Simulation summary

[r²SCAN] SrCa2Zn (P4mm): unit cell volume = 144.2 Å³, number of formula units Z = 1